DFT results

## GeS2 (space group I-42d), +1.2% biaxial strain in the (110) plane
r2SCAN meta-GGA results
lowest optical phonon at the zone centre (negative if imaginary): 97.77 cm⁻¹

## Mg2Cd3S3Se2 (space group R3m), -1.5% biaxial strain in the (0001) plane
r2SCAN meta-GGA results
lowest optical phonon at the zone centre (negative if imaginary): 25.59 cm⁻¹

## GeCl2 (space group P212121)
rVV10 results
lowest optical phonon at the zone centre (negative if imaginary): 46.53 cm⁻¹

## BSi2As (space group #122)
PET-MAD-S 1.6+D3(BJ) (machine-learned potential) results
lowest optical phonon at the zone centre (negative if imaginary): 155.5 cm⁻¹

## yttrium scandium indium nitride Y2ScInN4 (space group #65), -3% uniaxial strain along [010]
SevenNet-l3i5 (machine-learned potential) results
lowest optical phonon at the zone centre (negative if imaginary): 92.17 cm⁻¹

## intermetallic V5Cu (space group #65)
HSE06 hybrid DFT results
lowest optical phonon at the zone centre (negative if imaginary): 142.1 cm⁻¹

## Ca2RuIrGaSi (space group #25), +6.75% shear strain between [010] and [100]
PET-MAD-S 1.6 (machine-learned potential) results
lowest optical phonon at the zone centre (negative if imaginary): 123.3 cm⁻¹

## Sc3Ru2Al (space group P4/mmm)
DFT (PBEsol) results
lowest optical phonon at the zone centre (negative if imaginary): 110.4 cm⁻¹
resistivity from phonons at 300 K (in the basal plane): 8.472 μΩ cm
resistivity from phonons at 300 K (along c): 14.30 μΩ cm
electron-phonon coupling constant λ: 0.257
electrons' mean free path at 300 K: 13.29 nm

## lutetium indium germanide Lu2InGe (space group #38)
SevenNet-0 (machine-learned potential) results
lowest optical phonon at the zone centre (negative if imaginary): 43.90 cm⁻¹

## lead cadmium chloride Pb2CdCl6 (space group #162)
DFT-LDA results
lowest optical phonon at the zone centre (negative if imaginary): -41.39 cm⁻¹

## intermetallic Ni2PtAg3Bi6 (space group #148)
r2SCAN meta-GGA results
lowest optical phonon at the zone centre (negative if imaginary): 54.62 cm⁻¹

## vanadium niobium carbide V4NbC4 (space group #87)
HSE06 hybrid DFT results
lowest optical phonon at the zone centre (negative if imaginary): 145.6 cm⁻¹

## Ti3Zn2Si (space group P4/mmm)
DFT (PBEsol) results
lowest optical phonon at the zone centre (negative if imaginary): 108.4 cm⁻¹

## indium aluminum nitride In2AlN3 (space group #164)
r2SCAN meta-GGA results
lowest optical phonon at the zone centre (negative if imaginary): 115.9 cm⁻¹
mean lattice thermal conductivity at 300 K: 8.203 W/(m K)
lattice thermal conductivity across the c axis at 300 K: 7.814 W/(m K)
lattice thermal conductivity along the c axis at 300 K: 8.981 W/(m K)
mean lattice thermal conductivity at 300 K with a single isotope of each element: 8.209 W/(m K)

## intermetallic ZrMoRu (space group #107)
DFT (PBEsol) results
lowest optical phonon at the zone centre (negative if imaginary): 141.7 cm⁻¹
resistivity from phonons at 300 K (in the basal plane): 32.85 μΩ cm
resistivity from phonons at 300 K (along c): 52.06 μΩ cm
electron-phonon coupling constant λ: 0.618
electrons' mean free path at 300 K: 3.972 nm

## BaSr3Hf4O12 (space group P4/mmm), on the lattice of BaSr3Ti4O12
DFT (PBEsol) results
lowest optical phonon at the zone centre (negative if imaginary): -117.5 cm⁻¹
mean electronic relative permittivity: 4.634
long-wavelength refractive index (mean over directions): 2.153
birefringence (extraordinary less ordinary index): -0.001

## Sr2In2O2Te3 (space group C2/m)
DFT (PBEsol) results
lowest optical phonon at the zone centre (negative if imaginary): 34.08 cm⁻¹

## fluorite-type NiSi2, +4.5% shear strain between [110] and [001]
GFN1-xTB (tight binding) results
lowest optical phonon at the zone centre (negative if imaginary): 160.1 cm⁻¹

## Zr2P2S (space group I4/mmm)
DFT (PBEsol) results
lowest optical phonon at the zone centre (negative if imaginary): 79.65 cm⁻¹

## Cs2NaIrCl6 (space group Fm-3m), -0.8% uniaxial strain along [110]
r2SCAN meta-GGA results
lowest optical phonon at the zone centre (negative if imaginary): 53.09 cm⁻¹
mean electronic relative permittivity: 3.082
long-wavelength refractive index (mean over directions): 1.756

## RbClF2 (space group #166)
r²SCAN+D4 results
lowest optical phonon at the zone centre (negative if imaginary): 62.72 cm⁻¹
mean electronic relative permittivity: 2.022
long-wavelength refractive index (mean over directions): 1.422
birefringence (extraordinary less ordinary index): 0.237

## Ba2CdTeO6 (space group R-3)
r²SCAN+D3(BJ)-ATM results
lowest optical phonon at the zone centre (negative if imaginary): 20.00 cm⁻¹
mean electronic relative permittivity: 4.109
long-wavelength refractive index (mean over directions): 2.027

## Re2MoS4Se2 (space group #187)
HSE06+D3(BJ) results
remark: doubtful: the result may have an error that comes from the set-up or the analysis
lowest optical phonon at the zone centre (negative if imaginary): -208.6 cm⁻¹

## SrAgAsO4 (space group #63)
r²SCAN+D3(BJ) results
lowest optical phonon at the zone centre (negative if imaginary): 30.96 cm⁻¹
mean electronic relative permittivity: 3.421
long-wavelength refractive index (mean over directions): 1.849